First-principles data

At the PBEsol+DMFT level, V6CuTeSe (P-6) (on the lattice of Ti6CuTeSe) shows an electronic heat capacity coefficient of 33.903 mJ/(mol K²).
According to PBEsol+DMFT, CaRu2S5O (Cm) (-2% uniaxial strain along [100]) has an electronic heat capacity coefficient of 10.368 mJ/(mol K²).
According to r2SCAN, quasi-harmonic to first order, at constant pressure, with the electrons' part, if any, orthorhombic gadolinium aluminate (GdAlO3) has a heat capacity at constant pressure at 300 K (r2SCAN) of 93.0 J/(mol K).
According to r2SCAN meta-GGA, GdRe4Si2 (Pnnm) has a constant-volume heat capacity (Cv, 50 K) of 41.3 J/(mol K), a constant-volume heat capacity (Cv, 100 K) of 95.9 J/(mol K), a constant-volume heat capacity (Cv, 200 K) of 141.4 J/(mol K), a constant-volume heat capacity (Cv, 298 K) of 157.5 J/(mol K), a constant-volume heat capacity (Cv, 600 K) of 170.1 J/(mol K) and a constant-volume heat capacity (Cv, 1000 K) of 172.9 J/(mol K).
According to PBEsol+DMFT, HfFe2 (Fd-3m) has an electronic heat capacity coefficient of 28.071 mJ/(mol K²).
According to r2SCAN meta-GGA, Mg2ZrIn5 (I4/mmm) has an E_hull of 95 meV/atom, a cohesive energy (E_coh) of 2.78 eV per atom, a density of states at the Fermi level of 0.45 per eV per atom, a bare Sommerfeld coefficient of 8.56 mJ/(mol K²) and a density ρ of 6.42 g/cm³.
According to PBEsol+DMFT, HfPtNiGa (F-43m) has an electronic heat capacity coefficient of 6.760 mJ/(mol K²).
At the r2SCAN meta-GGA level, CaIr2GaSi (P4/nmm) shows an E_hull of 0.0 meV/atom, a cohesive energy (E_coh) of 5.67 eV per atom, a density of states at the Fermi level of 0.29 per eV per atom, a bare Sommerfeld coefficient of 3.45 mJ/(mol K²), a density ρ of 10.07 g/cm³ and a formation energy per atom including spin-orbit coupling of -0.877 eV per atom.
According to r2SCAN meta-GGA, Y7Au2Se2 (Imm2) has an E_hull of 37 meV/atom, a cohesive energy (E_coh) of 4.79 eV per atom, a density of states at the Fermi level of 0.56 per eV per atom, a bare Sommerfeld coefficient of 14.6 mJ/(mol K²), a density ρ of 6.73 g/cm³ and a formation energy per atom including spin-orbit coupling of -1.110 eV per atom.
At the r2SCAN, harmonic level, Na2NiBeGa4As3 (R3m) shows a ratio of upper to lower edge energy of the lowest-energy phonon gap with the r2SCAN meta-GGA (taken as 1 if gapless) of 1.11, a zero-point energy (ZPE) calculated with r2SCAN of 34.3 meV/atom and a vibrational contribution to the entropy at 298 K using the r²SCAN functional of 358 J/(mol K).
At the PBEsol+DMFT level, HfVS3Se (Pm) shows an electronic heat capacity coefficient of 24.624 mJ/(mol K²).
According to r2SCAN meta-GGA, CoNi2AuN (P4/mmm) has an E_hull of 10 meV/atom, a cohesive energy (E_coh) of 4.47 eV per atom, a density of states at the Fermi level of 0.50 per eV per atom, a bare Sommerfeld coefficient of 5.95 mJ/(mol K²), a density ρ of 11.55 g/cm³ and a formation energy per atom including spin-orbit coupling of -0.028 eV per atom.
According to PBEsol+DMFT, TiWV2Ge2 (P4mm) has an electronic heat capacity coefficient of 8.814 mJ/(mol K²).
According to r2SCAN meta-GGA, AgAuSn2 (R3m) has an E_hull of 114 meV/atom, a cohesive energy (E_coh) of 3.16 eV per atom, a density of states at the Fermi level of 0.36 per eV per atom, a bare Sommerfeld coefficient of 3.40 mJ/(mol K²), a density ρ of 9.54 g/cm³ and a formation energy per atom including spin-orbit coupling of 0.037 eV per atom.
At the r2SCAN meta-GGA level, YNiGa6 (P4/mmm) shows an E_hull of 20 meV/atom, a cohesive energy (E_coh) of 3.65 eV per atom, a density of states at the Fermi level of 0.23 per eV per atom, a bare Sommerfeld coefficient of 4.32 mJ/(mol K²) and a density ρ of 6.82 g/cm³.
According to r2SCAN meta-GGA, SrAl2C2 (P-3m1) has an entropy (298.15 K) of 83.85 J/(mol K).
According to r2SCAN meta-GGA, Ti3IrPd2 (P4/mmm) has an E_hull of 38 meV/atom, a cohesive energy (E_coh) of 5.57 eV per atom, a density of states at the Fermi level of 0.92 per eV per atom, a bare Sommerfeld coefficient of 13.02 mJ/(mol K²), a density ρ of 9.92 g/cm³ and a formation energy per atom including spin-orbit coupling of -0.676 eV per atom.
At the PBEsol+DMFT level, Fe3Mo (Pm-3n) (on the lattice of CrFe3) shows an electronic heat capacity coefficient of 42.04 mJ/(mol K²).
According to r2SCAN meta-GGA, Cr2RuRh (Cm) has an E_hull of 100 meV/atom, a cohesive energy (E_coh) of 4.65 eV per atom, a density of states at the Fermi level of 0.72 per eV per atom, a bare Sommerfeld coefficient of 6.80 mJ/(mol K²) and a density ρ of 9.47 g/cm³.
According to r2SCAN meta-GGA, Sc2Al3Ge (R-3m) has an E_hull of 96 meV/atom, a cohesive energy (E_coh) of 4.31 eV per atom, a density of states at the Fermi level of 0.31 per eV per atom, a bare Sommerfeld coefficient of 4.32 mJ/(mol K²) and a density ρ of 3.83 g/cm³.
According to r2SCAN+rVV10, Rb2YBiSe4 (P2/m) has a constant-volume heat capacity (Cv, 50 K) of 99.2 J/(mol K), a constant-volume heat capacity (Cv, 100 K) of 160.8 J/(mol K), a constant-volume heat capacity (Cv, 200 K) of 188.8 J/(mol K), a constant-volume heat capacity (Cv, 298 K) of 194.4 J/(mol K), a constant-volume heat capacity (Cv, 600 K) of 198.4 J/(mol K) and a constant-volume heat capacity (Cv, 1000 K) of 199.2 J/(mol K).
At the PBEsol+DMFT level, Ti2NbSb (P4/mmm) shows an electronic heat capacity coefficient of 7.828 mJ/(mol K²).
At the r2SCAN+rVV10 level, RbZrS2F (P21/m) shows a vibrational entropy at 50 K of 21.5 J/(mol K), a vibrational entropy at 100 K of 58.5 J/(mol K), a vibrational entropy at 200 K of 120.0 J/(mol K), a vibrational entropy at 298 K of 163.0 J/(mol K), a vibrational entropy at 600 K of 246.0 J/(mol K) and a vibrational entropy at 1000 K of 308.5 J/(mol K).
According to r2SCAN meta-GGA, Sr2InSnO6 (P21/c) has an E_hull of 104 meV/atom, a cohesive energy (E_coh) of 4.87 eV per atom, a density of states at the Fermi level of 0.67 per eV per atom, a bare Sommerfeld coefficient of 15.7 mJ/(mol K²), a density ρ of 6.08 g/cm³ and a formation energy per atom including spin-orbit coupling of -2.234 eV per atom.
At the r2SCAN meta-GGA level, Zr2NiPdAu2In2 (P-4m2) shows an E_hull of 74 meV/atom, a cohesive energy (E_coh) of 4.50 eV per atom, a density of states at the Fermi level of 0.44 per eV per atom, a bare Sommerfeld coefficient of 8.32 mJ/(mol K²), a density ρ of 11.16 g/cm³ and a formation energy per atom including spin-orbit coupling of -0.547 eV per atom.
At the r2SCAN meta-GGA level, K8Rh3O8 (C2/m) shows an E_hull of 60 meV/atom, a cohesive energy (E_coh) of 3.61 eV per atom, a density of states at the Fermi level of 0.64 per eV per atom, a bare Sommerfeld coefficient of 28.7 mJ/(mol K²) and a density ρ of 3.15 g/cm³.
According to PBEsol+DMFT, SrPdF5 (Immm) (on the lattice of CaPdF5) has an electronic heat capacity coefficient of 11.865 mJ/(mol K²).
According to r2SCAN, harmonic, K2ZnS2 (Ibam) has a ratio of upper to lower edge energy of the lowest-energy phonon gap with the r2SCAN meta-GGA (taken as 1 if gapless) of 1.2, a zero-point energy (ZPE) calculated with r2SCAN of 28.8 meV/atom and a vibrational contribution to the entropy at 298 K using the r²SCAN functional of 180.0 J/(mol K).
According to PBEsol+DMFT, Sc2RuPt (P4/mmm) has an electronic heat capacity coefficient of 2.108 mJ/(mol K²).
Experiment gives LaAl2 (Fd-3m) a standard entropy of 23.6 cal/(mol K) (298 K). At the r2SCAN meta-GGA level, cubic Laves phase lanthanum dialuminide (LaAl2) shows a vibrational entropy at 50 K of 8.7 J/(mol K), a vibrational entropy at 100 K of 30.3 J/(mol K), a vibrational entropy at 200 K of 69.3 J/(mol K), a vibrational entropy at 298 K of 96.3 J/(mol K), a vibrational entropy at 600 K of 146.7 J/(mol K) and a vibrational entropy at 1000 K of 184.5 J/(mol K).
At the r2SCAN meta-GGA level, NbV2B6 (P6/mmm) shows an E_hull of 32 meV/atom, a cohesive energy (E_coh) of 6.62 eV per atom, a density of states at the Fermi level of 0.41 per eV per atom, a bare Sommerfeld coefficient of 8.73 mJ/(mol K²) and a density ρ of 5.76 g/cm³.
According to r2SCAN meta-GGA, LiScTl2 (P4/mmm) has an E_hull of 0.0 meV/atom, a cohesive energy (E_coh) of 2.78 eV per atom, a density of states at the Fermi level of 0.45 per eV per atom, a bare Sommerfeld coefficient of 4.28 mJ/(mol K²), a density ρ of 8.72 g/cm³ and a formation energy per atom including spin-orbit coupling of -0.384 eV per atom.